Calculated properties

r2SCAN, quasi-harmonic to first order run on titanium vanadium gallium carbide TiVGaC (No. 186) finished: α_V/3 at room temperature (r2SCAN) = 7.9 10⁻⁶/K, linear thermal expansivity α averaged from 300 K to 1000 K using the r2SCAN meta-GGA = 9.3 10⁻⁶/K, average Grüneisen parameter at room temperature (r2SCAN) = 1.49, thermal pressure coefficient αK_T at room temperature calculated with r²SCAN = 3.91 MPa/K, linear thermal expansion coefficient along the a axis at room temperature (r2SCAN) = 9.2 10⁻⁶/K, linear thermal expansion coefficient along the b axis at room temperature (r2SCAN) = 9.2 10⁻⁶/K